First-principles data

Q: What does PET-MAD-S 1.6 (machine-learned potential) give for LaZn2GaGe (Imm2, orthorhombic)?
A: The conventional cell volume is 194.5 Å³ and the number of formula units Z is 2.

Task: estimate the Stillinger-Weber (force field) result for Cd2Zn6S7Se (Cm, monoclinic).
Answer: unit-cell volume 686.2 Å³ and number of formula units Z 2